Task: estimate the DFT-r2SCAN result for InAl3N4 (space group Cm).
Answer: static dielectric constant ε$_0$ 9.1

Task: estimate the DFT-PBEsol result for monoclinic CN$_3$Nb$_4$ (space group Pm).
Answer: E$_f$ -0.87 eV per atom

Q: What does DFT-r2SCAN give for orthorhombic intermetallic Ni$_3$AlSn (space group Pnma)?
A: The E$_f$ is -0.33 eV per atom.

Task: estimate the HISS result for orthorhombic Mo$_2$Pb$_3$Sb (molybdenum lead antimonide) (space group Fmm2) (lattice parameters set to Mo$_2$Sn$_3$Sb values).
Answer: calculated band gap 0.00 eV

Task: estimate the DFT-r2SCAN result for Zr2O(AsO4)2 (space group C2/m).
Answer: energy above the hull (EAH) 0.0 meV/atom, atomisation energy per atom 5.74 eV per atom and D$_{calc}$ 4.25 g/cc

Task: estimate the r²SCAN+rVV10 result for orthorhombic PbYAuO$_5$ (lead yttrium gold oxide) (space group P2$_1$2$_1$2$_1$) (without spin polarization).
Answer: E$_f$ -1.66 eV per atom

Q: What does r²SCAN+rVV10 give for hexagonal BMg$_3$Sb$_3$ (space group P6$_3$/m)?
A: The D$_{calc}$ is 3.18 g/cc, the energy relative to the most stable decomposition products is 370 meV/atom and the atomisation energy per atom is 2.87 eV per atom.

Task: estimate the r²SCAN+D3(BJ) result for orthorhombic ordered TiW$_{0.5}$Mo$_{0.5}$SSe$_3$ (space group Pmm2) ((010) biaxial strain, ε = -2%) (remark: without LO-TO splitting).
Answer: ω$_{max}$(Γ) 399 cm-1